DFT results

We ran DFT-r2SCAN on TaPt in P4/nmm and found that its unit cell volume (4 atoms) is 66.81 Å³. When In3GaSe3S in Pm is calculated with PBE+D3(BJ), the unit cell volume is 218.0 Å³ and the number of formula units Z is 1. We ran DFT-PBEsol on Cd2Sn2SSe2Te in Pmm2 and found that its unit cell volume is 197.8 Å³, its number of formula units Z is 1 and its volume per atom is 24.73 Å³. We ran N12 on MgGaAlSe2STe in P1 and found that its unit cell volume (7 atoms) is 180.8 Å³ and its volume per atom is 25.82 Å³. We ran DFT-r2SCAN on RbK3Na2Sb2 in P3m1 and found that its unit cell volume is 308.7 Å³ and its number of formula units Z is 1. We ran DFT-r2SCAN on Ti2TaVN6 in P4mm and found that its unit cell volume is 142.4 Å³ and its number of atoms in the cell is 10. When SnC in I-4m2 is calculated with DFT-PBEsol, the unit cell volume is 328.8 Å³ and the number of atoms in the cell is 20. When Cd4Zn2Se3STe2 in C2 is calculated with SevenNet-l3i5 (machine-learned potential), the unit cell volume is 697.3 Å³ and the number of formula units Z is 2. We ran DFT (LDA) on Ti2CN in R-3m and found that its unit cell volume (hexagonal axes, 12 atoms) is 112.3 Å³ and its volume per atom is 9.356 Å³. We ran DFT-PBE on MoN in P63/mmc and found that its unit cell volume is 80.84 Å³, its number of atoms in the cell is 8 and its volume per atom is 10.10 Å³. We ran DFT-PBE on KAg2PS4 in I-42m and found that its unit cell volume (Z = 2) is 375.7 Å³ and its volume per atom is 23.48 Å³. When NaFeAs in P-62m is calculated with DFT-r2SCAN, the unit cell volume is 159.0 Å³ and the number of atoms in the cell is 9. We ran DFT-PBE on hexagonal diamond (C) and found that its unit cell volume is 22.94 Å³ and its number of atoms in the cell is 4. We ran r2SCANh on NaCu2TaSe4 in Ama2 and found that its unit cell volume is 840.0 Å³ and its number of formula units Z is 4. We ran DFT-r2SCAN on Ni2TiS4 in C2/m and found that its unit cell volume (14 atoms) is 225.5 Å³. We ran r2SCAN+rVV10 on La4C2Br5 in Immm and found that its unit cell volume (Z = 2) is 598.8 Å³. We ran DFT-r2SCAN on HoCo2NiB2 in Cmmm and found that its unit cell volume is 128.6 Å³ and its number of formula units Z is 2. When CoAgGe2 in Pmn21 is calculated with DFT-r2SCAN, the unit cell volume (8 atoms) is 130.9 Å³. When ScHfAg6 in Pmm2 is calculated with DFT-r2SCAN, the unit cell volume is 144.0 Å³ and the number of atoms in the cell is 8. When YAgGe2S4 in P2/m is calculated with DFT-HSE06, the unit cell volume (Z = 1) is 165.5 Å³ and the volume per atom is 20.69 Å³. When Al2TeSe in P63mc is calculated with r2SCAN+D4, the unit cell volume is 226.3 Å³ and the number of formula units Z is 2. When Yb2W2C3 in C2/m is calculated with DFT-r2SCAN, the unit cell volume (Z = 2) is 205.1 Å³. When TiSi in Cmmm is calculated with optB86b-vdW, the unit cell volume (4 atoms) is 57.72 Å³. When VPt9Al2 in P4/mmm is calculated with DFT-r2SCAN, the unit cell volume (Z = 1) is 176.8 Å³. We ran DFT-r2SCAN on RhP3O9 in P-1 and found that its unit cell volume (26 atoms) is 360.1 Å³ and its volume per atom is 13.85 Å³. We ran non-SCC DFTB (tight binding) on alpha-cristobalite SiO2 in P41212 and found that its unit cell volume is 162.3 Å³ and its number of formula units Z is 4. When K4Eu2UGe4O16 in P-1 is calculated with DFT-r2SCAN, the unit cell volume (27 atoms) is 442.5 Å³. When Sc4SN3 in Pm-3m is calculated with DFT (LDA), the unit cell volume (Z = 1) is 98.60 Å³. When Fe2SBr2 in Pnma is calculated with r2SCAN+rVV10, the unit cell volume is 490.6 Å³, the number of formula units Z is 4 and the volume per atom is 24.53 Å³. We ran DFT-r2SCAN on chalcopyrite CdSnAs2 and found that its unit cell volume (16 atoms) is 453.9 Å³ and its volume per atom is 28.37 Å³. We ran r2SCAN+rVV10 on Hg2In2Se3 in R-3m and found that its unit cell volume (hexagonal axes) is 521.9 Å³ and its number of atoms in the cell is 21. We ran r2SCAN+rVV10 on C10H10Cl6N2O2U in P-1 and found that its unit cell volume is 438.7 Å³ and its number of formula units Z is 1.